[r²SCAN+U] Rb3Cu2HgF9 (#5): energy above hull = 10 meV/atom, density = 5.45 g/cm³, formation energy with spin-orbit coupling = -2.319 eV/atom
[r2SCAN] CaLa2F8 (C2/m): energy above hull = 32 meV/atom, cohesive energy = 5.95 eV/atom, density = 5.28 g/cm³